{"formula": "MoNi2Si2", "sg": "P4/mbm", "case": "(100) surface, 16.8 Å thick", "xc": "rVV10", "density of states within about 0.2 eV of the Fermi level [states/eV per atom]": 0.422}
{"formula": "PtNi3Cu2Al4", "sg": "P3m1", "case": "(11-20) surface, 8.0 Å thick", "xc": "r2SCAN+rVV10", "density of states within about 0.2 eV of the Fermi level [states/eV per atom]": 0.497}
{"formula": "Cu3Ni3Sn2", "sg": "Fmmm", "case": "biaxially strained by +3% in the (100) plane", "xc": "HSE", "density of states within about 0.2 eV of the Fermi level [states/eV per atom]": 0.364, "mean in-plane stress, positive in tension [GPa]": 1.069}
{"formula": "Hf2Zr2C3O", "sg": "R-3m", "xc": "optB88-vdW", "density of states within about 0.2 eV of the Fermi level [states/eV per atom]": 0.312}